Computed values

Calculations on rhombohedral Fe8Hf3Mg (#160) with r²SCAN yield a unit cell volume (hexagonal axes, Z = 3) of 513.7 Å³.
Calculations on rhombohedral ordered ZnSi0.5Ge0.5Se3 (#146) with optPBE-vdW yield a cell volume (hexagonal axes, 30 atoms) of 705.8 Å³.